HSE06+SOC gives holes in InBiF6 (R-3) a Seebeck coefficient α for a doping density of 1e+18/cm³ at 300 K of 687 μV K⁻¹, a Seebeck coefficient α for a doping density of 1e+19/cm³ at 300 K of 488 μV K⁻¹, a Seebeck coefficient α for a doping density of 1e+20/cm³ at 300 K of 294 μV K⁻¹ and a Seebeck coefficient α for a doping density of 1e+21/cm³ at 300 K of 118 μV K⁻¹.
HSE06+SOC gives holes in V2ZrCaO8 (I-4m2) a Seebeck coefficient α for a doping density of 1e+18/cm³ at 300 K of 715 μV K⁻¹, a Seebeck coefficient α for a doping density of 1e+19/cm³ at 300 K of 517 μV K⁻¹, a Seebeck coefficient α for a doping density of 1e+20/cm³ at 300 K of 319 μV K⁻¹ and a Seebeck coefficient α for a doping density of 1e+21/cm³ at 300 K of 135 μV K⁻¹.
HSE06+SOC predicts that electrons in AgSn2(PO4)3 (R-3c) has a Seebeck coefficient α for a doping density of 1e+18/cm³ at 300 K of -380 μV K⁻¹, a Seebeck coefficient α for a doping density of 1e+19/cm³ at 300 K of -192 μV K⁻¹ and a Seebeck coefficient α for a doping density of 1e+20/cm³ at 300 K of -57 μV K⁻¹.
HSE06+SOC predicts that n-type carriers in Sc2TeSe2 (Immm) has a Seebeck coefficient α for a doping density of 1e+18/cm³ at 300 K of -514 μV K⁻¹, a Seebeck coefficient α for a doping density of 1e+19/cm³ at 300 K of -322 μV K⁻¹, a Seebeck coefficient α for a doping density of 1e+20/cm³ at 300 K of -160 μV K⁻¹ and a Seebeck coefficient α for a doping density of 1e+21/cm³ at 300 K of -44 μV K⁻¹.
r²SCAN+SOC predicts that n-type carriers in ScPdLaSe3 (P2_1/m) (remark: The undoped crystal's own electrons and holes change the coefficient by 10 μV/K or more up to 10²⁰ per cm³ at 300 K, up to 10²⁰ at 600 K and up to 10²⁰ at 900 K, and the second set's often at heavier doping and lower temperature too. Those values hang on the overlap, and on giving electrons and holes the same relaxation time. r2SCAN can close a real gap. HSE06 gives these bands a gap of 0.21 eV) has a Seebeck coefficient α for a doping density of 1e+18/cm³ at 300 K of -20 μV K⁻¹, a Seebeck coefficient α for a doping density of 1e+19/cm³ at 300 K of -33 μV K⁻¹, a Seebeck coefficient α for a doping density of 1e+20/cm³ at 300 K of -73 μV K⁻¹ and a Seebeck coefficient α for a doping density of 1e+21/cm³ at 300 K of -23 μV K⁻¹.
HSE06+SOC predicts that n-type carriers in sulvanite NbCu3Te4 has a Seebeck coefficient α for a doping density of 1e+18/cm³ at 300 K of -604 μV K⁻¹, a Seebeck coefficient α for a doping density of 1e+19/cm³ at 300 K of -406 μV K⁻¹, a Seebeck coefficient α for a doping density of 1e+20/cm³ at 300 K of -215 μV K⁻¹ and a Seebeck coefficient α for a doping density of 1e+21/cm³ at 300 K of -67 μV K⁻¹.
HSE06+SOC predicts that holes in zirconium monobromide (R-3m) has a Seebeck coefficient α for a doping density of 1e+18/cm³ at 300 K of 64 μV K⁻¹, a Seebeck coefficient α for a doping density of 1e+19/cm³ at 300 K of 135 μV K⁻¹, a Seebeck coefficient α for a doping density of 1e+20/cm³ at 300 K of 146 μV K⁻¹ and a Seebeck coefficient α for a doping density of 1e+21/cm³ at 300 K of 14 μV K⁻¹.
HSE06+SOC gives holes in Cd8Te7Se (F-43m) a Seebeck coefficient α for a doping density of 1e+18/cm³ at 300 K of 467 μV K⁻¹, a Seebeck coefficient α for a doping density of 1e+19/cm³ at 300 K of 273 μV K⁻¹, a Seebeck coefficient α for a doping density of 1e+20/cm³ at 300 K of 108 μV K⁻¹ and a Seebeck coefficient α for a doping density of 1e+21/cm³ at 300 K of 29 μV K⁻¹.
r²SCAN+SOC gives holes in KSCN (Pbcm) a Seebeck coefficient α for a doping density of 1e+18/cm³ at 300 K of 633 μV K⁻¹, a Seebeck coefficient α for a doping density of 1e+19/cm³ at 300 K of 435 μV K⁻¹, a Seebeck coefficient α for a doping density of 1e+20/cm³ at 300 K of 242 μV K⁻¹ and a Seebeck coefficient α for a doping density of 1e+21/cm³ at 300 K of 79 μV K⁻¹.
HSE06+SOC gives n-type carriers in CaCl2·2H2O (Pbcn) a Seebeck coefficient α for a doping density of 1e+18/cm³ at 300 K of -391 μV K⁻¹, a Seebeck coefficient α for a doping density of 1e+19/cm³ at 300 K of -202 μV K⁻¹ and a Seebeck coefficient α for a doping density of 1e+20/cm³ at 300 K of -62 μV K⁻¹.
r²SCAN+SOC gives holes in In6S7 (P21/m) (remark: The undoped crystal's own electrons and holes change the coefficient by 10 μV/K or more up to 10¹⁸ per cm³ at 600 K and up to 10¹⁹ at 900 K, and the second set's often at heavier doping and lower temperature too. Those values, of which some even have their sign reversed, hang on the gap, and on giving electrons and holes the same relaxation time. r2SCAN usually makes a gap too narrow. HSE06 gives these bands a gap of 0.81 eV) a Seebeck coefficient α for a doping density of 1e+18/cm³ at 300 K of 406 μV K⁻¹, a Seebeck coefficient α for a doping density of 1e+19/cm³ at 300 K of 216 μV K⁻¹ and a Seebeck coefficient α for a doping density of 1e+20/cm³ at 300 K of 73 μV K⁻¹.
HSE06+SOC gives n-type carriers in paraelectric antimony sulfoiodide (Pnma) a Seebeck coefficient α for a doping density of 1e+18/cm³ at 300 K of -527 μV K⁻¹, a Seebeck coefficient α for a doping density of 1e+19/cm³ at 300 K of -330 μV K⁻¹, a Seebeck coefficient α for a doping density of 1e+20/cm³ at 300 K of -142 μV K⁻¹ and a Seebeck coefficient α for a doping density of 1e+21/cm³ at 300 K of -23 μV K⁻¹.
r²SCAN+SOC predicts that holes in Sr2SnTe3 (Immm) (remark: The undoped crystal's own electrons and holes change the coefficient by 10 μV/K or more up to 10¹⁸ per cm³ at 900 K, and the second set's often at heavier doping and lower temperature too. Those values hang on the gap, and on giving electrons and holes the same relaxation time. r2SCAN usually makes a gap too narrow. HSE06 gives these bands a gap of 1.56 eV) has a Seebeck coefficient α for a doping density of 1e+18/cm³ at 300 K of 624 μV K⁻¹, a Seebeck coefficient α for a doping density of 1e+19/cm³ at 300 K of 426 μV K⁻¹, a Seebeck coefficient α for a doping density of 1e+20/cm³ at 300 K of 233 μV K⁻¹ and a Seebeck coefficient α for a doping density of 1e+21/cm³ at 300 K of 40 μV K⁻¹.
r²SCAN+SOC gives n-type carriers in SnZrS3 (Pnma) (remark: The undoped crystal's own electrons and holes change the coefficient by 10 μV/K or more up to 10¹⁸ per cm³ at 900 K, and the second set's often at heavier doping and lower temperature too. Those values hang on the gap, and on giving electrons and holes the same relaxation time. r2SCAN usually makes a gap too narrow. HSE06 gives these bands a gap of 1.52 eV) a Seebeck coefficient α for a doping density of 1e+18/cm³ at 300 K of -601 μV K⁻¹, a Seebeck coefficient α for a doping density of 1e+19/cm³ at 300 K of -402 μV K⁻¹, a Seebeck coefficient α for a doping density of 1e+20/cm³ at 300 K of -207 μV K⁻¹ and a Seebeck coefficient α for a doping density of 1e+21/cm³ at 300 K of -39 μV K⁻¹.
HSE06+SOC predicts that n-type carriers in Sn3Ti7O20 (Cmmm) has a Seebeck coefficient α for a doping density of 1e+18/cm³ at 300 K of -520 μV K⁻¹, a Seebeck coefficient α for a doping density of 1e+19/cm³ at 300 K of -324 μV K⁻¹, a Seebeck coefficient α for a doping density of 1e+20/cm³ at 300 K of -146 μV K⁻¹ and a Seebeck coefficient α for a doping density of 1e+21/cm³ at 300 K of -30 μV K⁻¹.
HSE06+SOC gives n-type carriers in TeSe3O (P1) a Seebeck coefficient α for a doping density of 1e+18/cm³ at 300 K of -629 μV K⁻¹, a Seebeck coefficient α for a doping density of 1e+19/cm³ at 300 K of -432 μV K⁻¹, a Seebeck coefficient α for a doping density of 1e+20/cm³ at 300 K of -243 μV K⁻¹ and a Seebeck coefficient α for a doping density of 1e+21/cm³ at 300 K of -87 μV K⁻¹.
r²SCAN+SOC gives holes in rhombohedral antimony selenide (remark: The undoped crystal's own electrons and holes change the coefficient by 10 μV/K or more up to 10¹⁸ per cm³ at 300 K, up to 10¹⁹ at 600 K and up to 10²⁰ at 900 K, and the second set's often at heavier doping and lower temperature too. Those values hang on the gap, and on giving electrons and holes the same relaxation time. r2SCAN usually makes a gap too narrow. HSE06 gives these bands a gap of 0.19 eV) a Seebeck coefficient α for a doping density of 1e+18/cm³ at 300 K of 192 μV K⁻¹, a Seebeck coefficient α for a doping density of 1e+19/cm³ at 300 K of 132 μV K⁻¹ and a Seebeck coefficient α for a doping density of 1e+20/cm³ at 300 K of 135 μV K⁻¹.
HSE06+SOC predicts that holes in zirconium pyrophosphate (Pnnm) has a Seebeck coefficient α for a doping density of 1e+18/cm³ at 300 K of 643 μV K⁻¹, a Seebeck coefficient α for a doping density of 1e+19/cm³ at 300 K of 446 μV K⁻¹, a Seebeck coefficient α for a doping density of 1e+20/cm³ at 300 K of 255 μV K⁻¹ and a Seebeck coefficient α for a doping density of 1e+21/cm³ at 300 K of 106 μV K⁻¹.
r²SCAN+SOC gives n-type carriers in SrSi7P10 (P1) (remark: The undoped crystal's own electrons and holes change the coefficient by 10 μV/K or more up to 10¹⁸ per cm³ at 900 K, and the second set's often at heavier doping and lower temperature too. Those values hang on the gap, and on giving electrons and holes the same relaxation time. r2SCAN usually makes a gap too narrow. HSE06 gives these bands a gap of 1.36 eV) a Seebeck coefficient α for a doping density of 1e+18/cm³ at 300 K of -424 μV K⁻¹, a Seebeck coefficient α for a doping density of 1e+19/cm³ at 300 K of -236 μV K⁻¹, a Seebeck coefficient α for a doping density of 1e+20/cm³ at 300 K of -110 μV K⁻¹ and a Seebeck coefficient α for a doping density of 1e+21/cm³ at 300 K of -38 μV K⁻¹.
HSE06+SOC predicts that n-type carriers in Al4GaSb5 (Imm2) has a Seebeck coefficient α for a doping density of 1e+18/cm³ at 300 K of -465 μV K⁻¹, a Seebeck coefficient α for a doping density of 1e+19/cm³ at 300 K of -278 μV K⁻¹, a Seebeck coefficient α for a doping density of 1e+20/cm³ at 300 K of -127 μV K⁻¹ and a Seebeck coefficient α for a doping density of 1e+21/cm³ at 300 K of -49 μV K⁻¹.
r²SCAN+SOC predicts that electrons in Ca2Pt3O8 (R-3m) has a Seebeck coefficient α for a doping density of 1e+18/cm³ at 300 K of -708 μV K⁻¹, a Seebeck coefficient α for a doping density of 1e+19/cm³ at 300 K of -509 μV K⁻¹, a Seebeck coefficient α for a doping density of 1e+20/cm³ at 300 K of -312 μV K⁻¹ and a Seebeck coefficient α for a doping density of 1e+21/cm³ at 300 K of -121 μV K⁻¹.
HSE06+SOC gives n-type carriers in tetragonal stannous fluoride a Seebeck coefficient α for a doping density of 1e+18/cm³ at 300 K of -536 μV K⁻¹, a Seebeck coefficient α for a doping density of 1e+19/cm³ at 300 K of -339 μV K⁻¹, a Seebeck coefficient α for a doping density of 1e+20/cm³ at 300 K of -157 μV K⁻¹ and a Seebeck coefficient α for a doping density of 1e+21/cm³ at 300 K of -57 μV K⁻¹.
r²SCAN+SOC predicts that electrons in HfTi2Pt4Sb4 (I-42m) (remark: The undoped crystal's own electrons and holes change the coefficient by 10 μV/K or more up to 10¹⁹ per cm³ at 900 K, and the second set's often at heavier doping and lower temperature too. Those values hang on the gap, and on giving electrons and holes the same relaxation time. HSE06 gives these bands a gap of 1.36 eV) has a Seebeck coefficient α for a doping density of 1e+18/cm³ at 300 K of -534 μV K⁻¹, a Seebeck coefficient α for a doping density of 1e+19/cm³ at 300 K of -339 μV K⁻¹, a Seebeck coefficient α for a doping density of 1e+20/cm³ at 300 K of -168 μV K⁻¹ and a Seebeck coefficient α for a doping density of 1e+21/cm³ at 300 K of -70 μV K⁻¹.
r²SCAN+SOC gives holes in In2YbSe4 (Cccm) (remark: The undoped crystal's own electrons and holes change the coefficient by 10 μV/K or more up to 10²¹ per cm³ at 300 K, up to 10²¹ at 600 K and up to 10²¹ at 900 K, and the second set's often at heavier doping and lower temperature too. Those values, of which some even have their sign reversed, hang on the overlap, and on giving electrons and holes the same relaxation time. r2SCAN can close a real gap. HSE06 gives these bands a gap of 0.88 eV; The holes are so heavy that they may hop rather than move in bands, which the calculation assumes) a Seebeck coefficient α for a doping density of 1e+18/cm³ at 300 K of -98 μV K⁻¹, a Seebeck coefficient α for a doping density of 1e+19/cm³ at 300 K of -98 μV K⁻¹, a Seebeck coefficient α for a doping density of 1e+20/cm³ at 300 K of -101 μV K⁻¹ and a Seebeck coefficient α for a doping density of 1e+21/cm³ at 300 K of -124 μV K⁻¹.